Calculated properties

| formula | space group | theory | bulk elastic modulus [GPa] | experiment |
|---|---|---|---|---|
| Ba$_{3}$HfO$_{9}$Zr$_{2}$ | P$\bar{3}$m1 | DFT-r2SCAN | 166 | - |
| Ir$_{2}$SbSn | P$\bar{6}$m2 | r2SCAN+rVV10 | 184 | - |
| CoCr2Se3S | Cm | DFT-r2SCAN | 68 | - |
| Mo$_{2}$RhTi$_{2}$ | I4/mmm | DFT-r2SCAN | 213 | - |
| γ'-molybdenum monocarbide | - | r2SCANh | 364 | - |
| GeRu$_{2}$SiY | I4mm | MACE-MPA-0 (machine-learned potential) | 125 | - |
| skutterudite cobalt triantimonide | - | revPBE+D3 | 98 | bulk modulus = 81 GPa (skutterudite) |
| CaSnZn | Pnma | DFT-PBEsol | 53 | - |
| ScGeIF5 | Cm | r2SCAN+rVV10 | 25 | - |
| CuSi | Immm | DFT-r2SCAN | 125 | - |
| PbO$_{2}$ (lead dioxide) | Pbca | DFT-r2SCAN | 137 | PbO2 (P42/mnm): bulk modulus = 170 GPa |
| CNNbZr | P2$_{1}$/m | PET-OMat-S (machine-learned potential) | 247 | - |
| NbO$_{9}$RbTi$_{3}$ | Pmn2$_{1}$ | DFT-r2SCAN | 137 | - |
| AsCrO$_{6}$Sn | P4$_{2}$nm | r2SCAN+U | 227 | - |
| CoGa$_{2}$Mn | P4/mmm | DFT-r2SCAN | 117 | - |
| CuGa$_{2}$LaZn | I$\bar{4}$m2 | DFT-r2SCAN | 86 | - |
| Fe2InO4 | C2/m | DFT-r2SCAN | 171 | - |
| ScCoSi2 | Cmcm | DFT-r2SCAN | 154 | - |
| PdPt$_{4}$Sr | P$\bar{6}$m2 | DFT-r2SCAN | 167 | - |
| AuRhZn | P6$_{3}$/mmc | DFT-r2SCAN | 173 | - |
| NdIrP | I41md | DFT-r2SCAN | 148 | - |
| Ag$_{2}$HgSe$_{4}$Si | I$\bar{4}$2m | DFT-r2SCAN | 53 | - |
| AsBi$_{2}$S$_{2}$ | C2/m | r2SCAN+D4 | 36 | - |
| Si$_{4}$Y$_{3}$ | Cmcm | DFT-r2SCAN | 80 | - |